Crystal	Space group	Functional	Result
rhombohedral Bi2 S2 Se1	R-3m	PET-MAD-S 1.6+D3(BJ) (machine-learned potential)	volume of the unit cell (hexagonal axes, 15 atoms) 404.2 Å³; volume per atom 26.95 Å³
K2Sr2OI4	Ibam	r²SCAN+rVV10	volume of the unit cell 1294 Å³; number of atoms in the cell 36
monoclinic Au4 In1 Pd1	C2/m	r²SCAN	volume of the unit cell (Z = 2) 210.6 Å³
monoclinic C3H4Cl2CuN2S	P21/c	r²SCAN+rVV10	volume of the unit cell 649.5 Å³; number of formula units Z 4
trigonal Hf1 Pt2 Se5 Te1	P3m1	rVV10	volume of the unit cell 216.6 Å³; number of formula units Z 1
trigonal Cd2 Hg1 Te3	P3m1	LAK	volume of the unit cell (Z = 1) 225.8 Å³
trigonal Ni1 Rh1 Ru2	P3m1	MACE-MPA-0 (machine-learned potential)	volume of the unit cell 53.24 Å³; number of atoms in the cell 4
tetragonal Co4 Fe3 Ga1	P4/mmm	GGA-PBEsol	volume of the unit cell (8 atoms) 88.80 Å³
rhombohedral Al1 B1 N2	R3m	GGA-PBE	volume of the unit cell (hexagonal axes) 100.4 Å³; number of atoms in the cell 12
Sr2AgPdNi8	P-6m2	GGA-PBEsol	volume of the unit cell 180.0 Å³; number of formula units Z 1
tetragonal Co2 Si2 Ta1	I4/mmm	PET-OMat-S (machine-learned potential)	volume of the unit cell 127.7 Å³; number of formula units Z 2
hexagonal strontium manganite (SrMnO3)	P63mc	r²SCAN+U	volume of the unit cell (Z = 2) 126.0 Å³
rhombohedral Cu2 Si1 Sr1	R-3m	r²SCAN	volume of the unit cell (hexagonal axes) 234.5 Å³; number of atoms in the cell 12
monoclinic Br1 Nb1 Se3	C2/m	r²SCAN+rVV10	volume of the unit cell (40 atoms) 1073 Å³; volume per atom 26.82 Å³
cubic Ag1 Al1 Pt1 Ru1	F-43m	rVV10	volume of the unit cell (Z = 4) 252.9 Å³
orthorhombic Al1 Ru2 Y2	Cmce	r²SCAN	volume of the unit cell 400.0 Å³; number of formula units Z 4
Ta4Ru	I4/m	r²SCAN+D3(BJ)	volume of the unit cell 168.0 Å³; number of formula units Z 2; volume per atom 16.80 Å³
rhombohedral ordered Mg0.5Zn0.5Te	R3m	MACE-MPA-0 (machine-learned potential)	volume of the unit cell (hexagonal axes, 12 atoms) 386.7 Å³
orthorhombic C1 N5 Ta6	Amm2	r²SCAN	volume of the unit cell 276.7 Å³; number of formula units Z 2
NbVPt8	Cmmm	GGA-PBEsol	volume of the unit cell (20 atoms) 299.2 Å³
tetragonal niobium digermanide (NbGe2)	I4/mmm	GGA-PBE	volume of the unit cell 99.37 Å³; number of atoms in the cell 6
RbTlCuCl5	C2/c	r²SCAN+U+rVV10	volume of the unit cell (32 atoms) 890.9 Å³
hcp niobium	P63/mmc	RPBE	volume of the unit cell 37.98 Å³; number of atoms in the cell 2; volume per atom 18.99 Å³
hexagonal Al1 Hf4 N3	P63/mmc	SevenNet-l3i5 (machine-learned potential)	volume of the unit cell 222.3 Å³; number of formula units Z 2
rhombohedral Mo1 Ru1	R-3m	optB86b-vdW	volume of the unit cell (hexagonal axes) 87.63 Å³; number of atoms in the cell 6
cubic cesium hexabromostannate	-	PET-OMat-S (machine-learned potential)	volume of the unit cell (36 atoms) 1434 Å³
BaPdInSn2	I4mm	r²SCAN	volume of the unit cell (10 atoms) 272.6 Å³
tetragonal Cu1 Mo1 Ni2	I4/mmm	LAK	volume of the unit cell (8 atoms) 99.89 Å³
rhombohedral Cd1 In1 Li1 Mg1	R-3m	r²SCAN	volume of the unit cell (hexagonal axes, 24 atoms) 510.2 Å³; volume per atom 21.26 Å³
Sn3TeSe5	R3	rev-vdW-DF2	volume of the unit cell (hexagonal axes, Z = 3) 735.5 Å³
orthorhombic Ag2 Ba1 S4 Sn1	I222	r²SCAN	volume of the unit cell (16 atoms) 406.2 Å³; volume per atom 25.39 Å³
tetragonal ordered Hf0.5Zr0.5GeO4	I-4	GGA-PBEsol	volume of the unit cell 249.0 Å³; number of atoms in the cell 24